First-principles data

We ran HSE06+D3 on CSe2 in P42/mnm and found that its mean electron mass is 1.22 electron masses.
When Li5NI2 in Immm is calculated with DFT (PBEsol) (remark: doubtful), the mean electron mass is 0.43 electron masses.
We ran DFT (r2SCAN) on Cs3TeO4F in I4/mcm and found that its mean electron mass is 0.64 electron masses.
When Sr2AuP in P21/m is calculated with r2SCAN+rVV10, the mean electron mass is 0.36 electron masses.
We ran r2SCAN+rVV10 on K5OBrCl2 in Immm and found that its mean electron mass is 0.46 electron masses.
We ran hybrid DFT (HSE06) on Li2SiSeO6 in R3 (on the lattice of Li2SiTeO6) and found that its mean electron mass is 0.70 electron masses.
We ran DFT (r2SCAN) on KGa(SeO4)2 in C2/m and found that its mean electron mass is 0.58 electron masses.
We ran DFT (r2SCAN) on Ag2ZnZr2F14 in C2/m and found that its mean electron mass is 4.70 electron masses.
We ran DFT (PBEsol) on Ge2BiGaSe5 in Cm and found that its mean electron mass is 0.27 electron masses.
When pyrochlore Gd2Ti2O7 is calculated with DFT (r2SCAN), the mean electron mass is 1.30 electron masses.
When a sheet of CdPSe2S in C2/m (1 layer) is calculated with LDA+SOC, the mean electron mass is 0.20 electron masses.
We ran r2SCAN+U on Tl2MnVF6 in Fm-3m and found that its mean electron mass is 0.45 electron masses.
We ran HSEsol on Pb3CdSe3Te in R3m and found that its mean electron mass is 0.20 electron masses.
We ran r2SCAN+rVV10 on Cs2KRhH6 in Fm-3m and found that its mean electron mass is 0.81 electron masses.
When NaAgZnF4 in Imma is calculated with DFT (r2SCAN), the mean electron mass is 0.56 electron masses.
When Sc2GeSe4 in R-3m is calculated with HSE06 with spin-orbit coupling where it matters, over all directions, the mean electron mass is 0.39 electron masses.
When WMoSSe3 in Pmc21 is calculated with TASK, the mean electron mass is 0.71 electron masses.
When BaAgAuTe2 in Cmme is calculated with r2SCAN+rVV10, the mean electron mass is 0.29 electron masses.
We ran DFT (r2SCAN) on Na4Ag2AsP in Amm2 and found that its mean electron mass is 0.30 electron masses.
When CsNaCdS2 in I-4m2 is calculated with BLYP, the mean electron mass is 0.26 electron masses.
When Cu2GaAlO4 in Pmma is calculated with DFT (r2SCAN), the mean electron mass is 0.56 electron masses.
We ran r2SCAN+D3(BJ) on NbOBrI2 in C2/m (-1% biaxial strain in the (010) plane) and found that its mean electron mass is 2.24 electron masses.
When Li2PaTe3 in C2/m is calculated with r2SCAN+rVV10, the mean electron mass is 3.80 electron masses.
When Sm3ReO8 in P21/c is calculated with DFT (r2SCAN), the mean electron mass is 2.80 electron masses.
We ran DFT (r2SCAN) on SrHgAs2O7 in P-1 and found that its mean electron mass is 0.41 electron masses.
When Nd2(CN2)3 in C2/m is calculated with DFT (r2SCAN), the mean electron mass is 0.80 electron masses.
When C8H12N2O3 in P-1 is calculated with r2SCAN+rVV10, the mean electron mass is 8.30 electron masses.
We ran DFT (r2SCAN) on Zn2PdF6 in P-31m and found that its mean electron mass is 23.00 electron masses.
We ran r2SCAN+U on CeNi2F8 in C2/m and found that its mean electron mass is 47.00 electron masses.
When SrAlSiN3 in P21 is calculated with DFT (r2SCAN), the mean electron mass is 0.86 electron masses.
When Hf2Zr2S7Se in P3m1 (+2% uniaxial strain along [0001], other dimensions held) is calculated with rev-vdW-DF2, the mean electron mass is 0.61 electron masses.
When CaAg2US4 in Cm is calculated with DFT (r2SCAN), the mean electron mass is 5.70 electron masses.